1. La6MgAl5 [Cmmm]: r²SCAN E_above_hull 65 meV/atom, cohesive energy 3.95 eV atom⁻¹, DOS at E_F 0.53 per eV per atom, unrenormalized Sommerfeld coefficient γ_0 15.0 mJ/(mol K²), crystal density 4.86 g/cm³
2. rhombohedral Hf3Cr2Mn7 [R-3m, No. 166]: r²SCAN E_above_hull 118 meV/atom, cohesive energy 4.08 eV atom⁻¹, DOS at E_F 0.77 per eV per atom, unrenormalized Sommerfeld coefficient γ_0 21.6 mJ/(mol K²), crystal density 9.17 g/cm³, heat of formation with spin-orbit effects included -0.028 eV atom⁻¹
3. Sr2Al7Ge [P4mm]: r²SCAN E_above_hull 34 meV/atom, cohesive energy 3.55 eV atom⁻¹, DOS at E_F 0.31 per eV per atom, unrenormalized Sommerfeld coefficient γ_0 7.4 mJ/(mol K²), crystal density 3.30 g/cm³
4. YMn7O12 [Im-3]: r²SCAN E_above_hull 45 meV/atom, cohesive energy 5.34 eV atom⁻¹, DOS at E_F 0.16 per eV per atom, unrenormalized Sommerfeld coefficient γ_0 7.6 mJ/(mol K²), crystal density 5.45 g/cm³
5. tetragonal MoPd9Zn2 [P4/mmm, No. 123]: r²SCAN E_above_hull 32 meV/atom, cohesive energy 4.04 eV atom⁻¹, DOS at E_F 0.67 per eV per atom, unrenormalized Sommerfeld coefficient γ_0 19.1 mJ/(mol K²), crystal density 11.19 g/cm³
6. rhombohedral Bi3P [R3m, No. 160]: r2SCAN+rVV10 E_above_hull 99 meV/atom, cohesive energy 2.70 eV atom⁻¹, DOS at E_F 0.09 per eV per atom, unrenormalized Sommerfeld coefficient γ_0 0.88 mJ/(mol K²), crystal density 9.00 g/cm³, heat of formation with spin-orbit effects included 0.132 eV atom⁻¹
7. hexagonal Ti5AlSb3 [P6_3/mcm, No. 193]: r²SCAN E_above_hull 0.0 meV/atom, cohesive energy 4.41 eV atom⁻¹, DOS at E_F 0.59 per eV per atom, unrenormalized Sommerfeld coefficient γ_0 12.42 mJ/(mol K²), crystal density 6.51 g/cm³, heat of formation with spin-orbit effects included -0.560 eV atom⁻¹
8. rhombohedral La3Ir2 [R-3, No. 148]: r²SCAN E_above_hull 10 meV/atom, cohesive energy 5.94 eV atom⁻¹, DOS at E_F 0.80 per eV per atom, unrenormalized Sommerfeld coefficient γ_0 9.35 mJ/(mol K²), crystal density 9.97 g/cm³, heat of formation with spin-orbit effects included -0.709 eV atom⁻¹
9. orthorhombic Ca8Rh3Pt2 [Cmmm, No. 65]: r²SCAN E_above_hull 79 meV/atom, cohesive energy 3.92 eV atom⁻¹, DOS at E_F 0.60 per eV per atom, unrenormalized Sommerfeld coefficient γ_0 18.3 mJ/(mol K²), crystal density 5.17 g/cm³, heat of formation with spin-orbit effects included -0.486 eV atom⁻¹
10. orthorhombic EuGa2 [Imma, No. 74]: r²SCAN E_above_hull 7 meV/atom, cohesive energy 3.25 eV atom⁻¹, DOS at E_F 0.49 per eV per atom, unrenormalized Sommerfeld coefficient γ_0 3.51 mJ/(mol K²), crystal density 7.37 g/cm³
11. hexagonal CaRh3B2 [P6/mmm, No. 191]: r²SCAN E_above_hull 0.0 meV/atom, cohesive energy 5.82 eV atom⁻¹, DOS at E_F 0.18 per eV per atom, unrenormalized Sommerfeld coefficient γ_0 2.52 mJ/(mol K²), crystal density 7.89 g/cm³
12. orthorhombic Mg3NiIn [Pmma, No. 51]: r²SCAN E_above_hull 70 meV/atom, cohesive energy 2.52 eV atom⁻¹, DOS at E_F 0.32 per eV per atom, unrenormalized Sommerfeld coefficient γ_0 3.75 mJ/(mol K²), crystal density 4.26 g/cm³